Formula & Functional & Remark & Result \\
\hline
Si-N-C glass (11 at.% N and 10 at.% C, balance Si, mass density 2.364 g cm⁻³) & r2SCAN+rVV10 & a learned potential made the glass & Cahill–Pohl κ$_{min}$ at room temperature 1.1 W/(m·K); high-temperature minimum thermal conductivity (Cahill model) 1.4 W/(m·K); longitudinal speed of sound 7.73 km/s; transverse sound speed c$_T$ 4.67 km/s \\
tetragonal NbP(001)/Nowotny–Juza LiZnN(110) & r2SCAN+rVV10 & - & shortest interatomic distance across the interface 1.97 Å \\